Computed values

Compound; Space group; Functional; Result
SrMnC2O6; R-3c, No. 167; r2SCAN+U; "conventional cell volume (hexagonal axes) 730.2 Å³; number of formula units Z 6"
Al4GaAs4Sb; I-4m2, No. 119; mBEEF; "cell volume V 482.4 Å³; number of formula units Z 2"
Sr2LaCuNi2Te2O12; P21; r2SCAN+U; volume of the unit cell (40 atoms) 508.0 Å³
AlMg2CuSe4; I-42m, No. 121; r2SCAN; cell volume V (16 atoms) 382.2 Å³